Computed values

When hexagonal LaYO₃ in P6̄m2 is calculated with PBE0, the cell volume V (Z = 1) is 102.3 Å³ and the volume per atom is 20.47 Å³.

When tetragonal HfRuRhIn in P4/nmm is calculated with GGA-PBEsol, the cell volume V is 129.7 Å³ and the number of formula units Z is 2.

We ran r2SCAN+D4 on YSbS3 in P21/m and found that its unit-cell volume is 230.1 Å³, its number of atoms in the cell is 10 and its volume per atom is 23.01 Å³.

We ran PET-OMAD-S (machine-learned potential) on Al5Ga3As6Sb2 in Cm and found that its unit cell volume is 777.0 Å³, its number of formula units Z is 2 and its volume per atom is 24.28 Å³.

We ran GGA-PBE on tetragonal Ba₃Zr₂S₄Te₃ in I4mm and found that its volume of the conventional unit cell (24 atoms) is 776.4 Å³.

When trigonal ZnO in P3m1 is calculated with r2SCAN meta-GGA, the volume of the unit cell (Z = 8) is 188.8 Å³.

We ran r2SCAN meta-GGA on cubic Hf₂TcOs in Fm3̄m and found that its unit cell volume (16 atoms) is 273.1 Å³.

We ran GGA-PBEsol on orthorhombic SrAsF in Cmcm and found that its conventional cell volume is 243.0 Å³ and its number of atoms in the cell is 12.

We ran r2SCAN meta-GGA on monoclinic La₂PdPtZn in P2₁/m and found that its conventional cell volume (Z = 2) is 237.7 Å³.

When orthorhombic Hf₂TiRu₃Fe₃Si₃ in Imm2 is calculated with SevenNet-0 (machine-learned potential), the volume of the conventional unit cell is 323.9 Å³ and the number of formula units Z is 2.

When rhombohedral ordered Na₀.₅Li₀.₅NbO₃ in R3 is calculated with GGA-PBE, the unit cell volume (hexagonal axes, 30 atoms) is 371.6 Å³.

When Ca3Pd4Pb13 in Pmma is calculated with r2SCAN meta-GGA, the volume of the conventional unit cell (Z = 2) is 1075 Å³ and the volume per atom is 26.87 Å³.

When SrVO2 in R-3m is calculated with HSE06 hybrid DFT (remark: not the ground state), the volume of the unit cell (hexagonal axes, 12 atoms) is 155.7 Å³ and the volume per atom is 12.97 Å³.

When monoclinic Rb₂CO₃ in P2₁/c is calculated with r2SCAN meta-GGA, the volume of the conventional unit cell (Z = 4) is 433.2 Å³.

When β-TiCl₃ is calculated with rev-vdW-DF2, the unit cell volume is 189.0 Å³, the number of formula units Z is 2 and the volume per atom is 23.63 Å³.

We ran r2SCAN meta-GGA on orthorhombic ordered Sr₀.₇₅Ca₀.₂₅S in Cmmm and found that its unit cell volume (16 atoms) is 423.5 Å³.

When trigonal Eu₂O₂Se in P3̄m1 is calculated with GGA-PBEsol, the unit cell volume is 89.99 Å³, the number of formula units Z is 1 and the volume per atom is 18.00 Å³.

When monoclinic In₄NAs₃ in Cm is calculated with GGA-PBEsol, the volume of the conventional unit cell is 390.9 Å³ and the number of atoms in the cell is 16.

When tetragonal Cs₂FCl in P4/mbm is calculated with SevenNet-0 (machine-learned potential), the volume of the unit cell is 275.4 Å³ and the number of atoms in the cell is 8.

We ran GGA-PBEsol on MgFe2Pd9 in I4/mmm and found that its conventional cell volume (Z = 4) is 684.4 Å³.

When La3Ga in Pm-3m is calculated with r2SCAN meta-GGA, the cell volume (4 atoms) is 120.0 Å³.

When orthorhombic CsMgZn₃As₃ in Pmm2 is calculated with SG4, the cell volume is 186.0 Å³ and the number of atoms in the cell is 8.

We ran rSCAN on Ba2ScTaO6 in P4/mmm and found that its unit cell volume is 140.0 Å³ and its number of atoms in the cell is 10.

When cubic Nb₃Sb in Pm3̄n is calculated with PET-OMat-S (machine-learned potential), the volume of the conventional unit cell is 150.5 Å³, the number of formula units Z is 2 and the volume per atom is 18.81 Å³.

When monoclinic TaNb₂Mo₄W₄ in C2/m is calculated with r2SCAN meta-GGA, the unit-cell volume (22 atoms) is 358.1 Å³.

We ran GGA-PBE on orthorhombic In₂Ga₂P₂SbAs in Pmm2 and found that its unit cell volume is 212.3 Å³, its number of formula units Z is 1 and its volume per atom is 26.54 Å³.

We ran DFT-LDA on SnGeBi4Te8 in C2/m and found that its volume of the conventional unit cell (28 atoms) is 887.5 Å³ and its volume per atom is 31.70 Å³.

When rhombohedral Ba₈Ni₃Ta₄O₂₄ in R3̄m is calculated with r2SCAN+U, the volume of the conventional unit cell (hexagonal axes) is 1656 Å³, the number of atoms in the cell is 117 and the volume per atom is 14.15 Å³.

When hexagonal TaSiC₂ in P6₃mc is calculated with PET-MAD-S 1.6 (machine-learned potential), the volume of the conventional unit cell is 98.13 Å³ and the number of formula units Z is 2.

When rhombohedral ordered Ba₀.₅Sr₀.₁₂₅Ca₀.₃₇₅Te in R3̄m is calculated with r2SCAN meta-GGA, the volume of the unit cell (hexagonal axes, 48 atoms) is 1860 Å³.

We ran GGA-PBEsol on triclinic GeSnSiC₃ in P1 and found that its conventional cell volume (Z = 2) is 154.1 Å³.

We ran r2SCAN meta-GGA on orthorhombic Sr₂GaSn₃ in Pmm2 and found that its unit-cell volume is 188.2 Å³, its number of atoms in the cell is 6 and its volume per atom is 31.37 Å³.